YTi2Ga2 in I4/mmm / r2SCAN meta-GGA / theoretical band gap 0.0 eV
ordered In0.5Al1.5S3 in R3, No. 146 / HSE06 hybrid DFT / formation energy from the elements -1.0 eV per atom
Zn2ScTi2NbO10 in Pbcm / r2SCAN meta-GGA / modulus of rigidity (G) 62 GPa / Young's modulus 167 GPa
CdAsP in I212121, No. 24, hole-type charge carriers / r²SCAN with spin–orbit coupling (remark: The undoped crystal's own electrons and holes change the coefficient by 10 μV/K or more up to 10¹⁸ per cm³ at 900 K, and the second set's often at heavier doping and lower temperature too. Those values hang on the gap, and on giving electrons and holes the same relaxation time. r2SCAN usually makes a gap too narrow. HSE06 gives these bands a gap of 1.16 eV) / maximum S²σ/τ at 300 K 10 ×10¹⁰ W/(m K² s) / maximum S²σ/τ at 600 K 27 ×10¹⁰ W/(m K² s) / maximum S²σ/τ at 900 K 44 ×10¹⁰ W/(m K² s)
SrInP in P3m1, No. 156 / r2SCAN meta-GGA / lowest zone-center optical phonon frequency (negative if imaginary) 103.8 cm^-1 / average κL at 300 K 5.061 W/(m K) / in-plane (⊥ c) lattice thermal conductivity at 300 K 5.645 W/(m K) / c-axis lattice thermal conductivity at 300 K 3.893 W/(m K) / isotopically pure lattice thermal conductivity κ_pure at 300 K, averaged over x, y and z 5.079 W/(m K)
Ba2AuSn2 in C2/m, No. 12 / r2SCAN meta-GGA (remark: metallic, and in good metals electrons carry most of the heat) / B/G 1.94 / P-wave velocity VP 2.98 km s⁻¹ / S-wave velocity VS 1.65 km s⁻¹ / Debye-averaged speed of sound 1.83 km s⁻¹ / characteristic Debye temperature Θ 167 K / minimum lattice thermal conductivity κ_min 0.33 W/(m K)
LiZrSe2 in P-3m1, +1.5% uniaxial strain along [0001] / HSE06 hybrid DFT / lowest zone-center optical phonon frequency (negative if imaginary) 143.8 cm^-1
Cs3BAs2 in C2/c, No. 15, n-type carriers / HSE06 with spin–orbit coupling / S (300 K, doping 1e+18 cm⁻³) -507 μV/K / S (300 K, doping 1e+19 cm⁻³) -314 μV/K / S (300 K, doping 1e+20 cm⁻³) -145 μV/K / S (300 K, doping 1e+21 cm⁻³) -41 μV/K
ZnFeO(PO4) in Cc / r²SCAN+U and HSE06 / longitudinal e_max 2.62 C/m2 / maximum longitudinal piezoelectric strain coefficient 18.0 pC/N / largest piezoelectric shear constant d 18.4 pC/N / abs(dh) 10.6 pC/N / maximum longitudinal piezoelectric voltage coefficient 70.1 mV m/N / highest electromechanical coupling constant K² (thickness mode) 14.6 %
Rb2LiBiF6 in Fm-3m / rVV10 / formation energy from the elements -2.8 eV per atom
YMnNiC2 in I-4m2, No. 119 / r2SCAN meta-GGA / bare intraband plasma frequency ħω_p 3.95 eV / lowest plasmon excitation energy 13.33 eV / solar-weighted absorptance of an optically thick sample 48 % / daylight transmittance of a 10 nm film 24 % / bandwidth of hyperbolic dispersion 0.00 eV / average interband ε₂ between 800 and 2500 nm 24
TaFe5 in F-43m, No. 216 / r2SCAN meta-GGA / imaginary part of the interband dielectric function at 3 eV 18 / imaginary part of the interband dielectric function at 5 eV 9.3
HgZn2Se3 in Cc, No. 9, n-type carriers / HSE06 with spin–orbit coupling / S (900 K, doping 1e+18 cm⁻³) -354 μV/K / S (900 K, doping 1e+19 cm⁻³) -173 μV/K
V2Au in C2/m, -1.6% uniaxial strain along [001] / r2SCAN meta-GGA (remark: without LO-TO splitting) / maximum zone-center phonon frequency (no LO-TO splitting) 308 cm^-1
monoclinic HfO2, Er incorporated on the Hf sublattice / r²SCAN with HSE06 band edges (remark: 4f levels left out) / (0/−1) charge transition level above the VBM 0.77 eV / (0/−1) charge transition level below the CBM 4.92 eV
amorphous Si0.51K0.28B0.16Li0.05O1.425 / r²SCAN+rVV10 (remark: a learned potential made the glass; the cells have voids) / vibrational specific heat (harmonic, T = 500 K) 0.967 kJ/(kg K) / vibrational specific heat (harmonic, T = 600 K) 1.02 kJ/(kg K)
CsCe2Cl6 in P-31m, No. 162 / r²SCAN+U / cell volume per atom 40 A^3/atom
monolayer PtTe2 on Nb(110) / r²SCAN+rVV10 (remark: the sheet didn't stay whole) / unrelaxed W_sep 2.02 J/m2 / sheet-to-surface distance 2.46 angstrom / work function Φ of the contact 4.66 eV / change in E_vac after adding the 2D layer 0.00269 eV
CuMn(CO3)2 in C2/m, No. 12 / r²SCAN+U / cell volume per atom 12 A^3/atom
Sr3MgAs2F4 in R3m / r²SCAN+rVV10 / net spin moment 0.0 μ_B/atom
C36H26Cl2N2O8 in P-1, No. 2 / r²SCAN+rVV10 / EFG tensor eigenvalue Vzz for N 2.41 ×10²¹ V/m² / electric field gradient asymmetry η at the nitrogen nucleus 0.48 / magnitude of e²qQ/h at the N site 1.19 MHz / highest nuclear quadrupole resonance frequency of nitrogen 1.04 MHz / EFG tensor eigenvalue Vzz for Cl 34.2 ×10²¹ V/m² / electric field gradient asymmetry η at the chlorine nucleus 0.15
Y2ZnSb in Amm2, No. 38, 121Sb Mössbauer parameters / r²SCAN+rVV10 / isomer shift (IS) at the Sb site relative to InSb 1.76 mm/s / electric quadrupole interaction parameter eQV_zz for antimony 3.43 mm/s / EFG tensor eigenvalue Vzz for Sb -7.83 ×10²¹ V/m² / electric field gradient asymmetry η at the antimony nucleus 0.41
TiAg2 in P4/nmm, No. 129 / r2SCAN meta-GGA / imaginary part of the interband dielectric function at 0.5 eV 48 / imaginary part of the interband dielectric function at 0.75 eV 39 / imaginary part of the interband dielectric function at 1 eV 39 / imaginary part of the interband dielectric function at 1.25 eV 31 / imaginary part of the interband dielectric function at 1.5 eV 26 / imaginary part of the interband dielectric function at 2 eV 29
Fe5Al4Si in P4/mmm, No. 123, (110) in-plane biaxial strain of -3% / DFT (PBEsol) / lowest zone-center optical phonon frequency (negative if imaginary) 109.0 cm^-1
Si with an a-Si0.6Sc0.4O1.8 overlayer / r²SCAN with hybrid band edges (remark: a learned potential made the glass; this method failed its lab check) / electron injection barrier 2.176 eV / hole injection barrier 4.56 eV
(131)-oriented Li2Ca3N6 surface in Pmma, No. 51, top layer a half-occupied layer of Li, then 2 Ca / r2SCAN meta-GGA / avg. surface energy γs 0.92 J/m2 / directionally averaged mean tensile surface stress f 0.3 N/m
La2Pt4AuSi3 in P-4m2, No. 115 / r2SCAN meta-GGA / reflectance at a wavelength of 450 nm 47 % / reflectance at a wavelength of 550 nm 43 % / reflectance at a wavelength of 633 nm 51 % / reflectance at a wavelength of 650 nm 53 %
YSc3Pt4 in P4/mmm, No. 123 / r2SCAN meta-GGA / minimum scandium–platinum bond distance d_min 2.84 angstrom / minimum yttrium–platinum bond distance d_min 2.94 angstrom
SnH3SBr3 in Pmc21, No. 26 / HSE06 hybrid DFT / theoretical minimum direct energy gap 1.39 eV / theoretical fundamental gap including spin–orbit effects 1.22 eV / theoretical min. direct gap (incl. SOC) 1.23 eV
Yb2Sn in P63/mmc, (10-10) surface, ending in YbSn over 2 Yb / r2SCAN meta-GGA / surface energy σ 1.1 J/m2
CdPtSn2O6 in Cmmm, No. 65 / r2SCAN meta-GGA / minimum platinum–oxygen bond distance d_min 2.00 angstrom / minimum tin–oxygen bond distance d_min 2.07 angstrom / minimum cadmium–oxygen bond distance d_min 2.35 angstrom
TaMnFeSn in F-43m, No. 216, temp. 300 K / r2SCAN meta-GGA / median MFP of heat-carrying phonons 40 nm / median vg (heat carriers) 2.4 km s⁻¹ / median lifetime of heat-carrying phonons 17 ps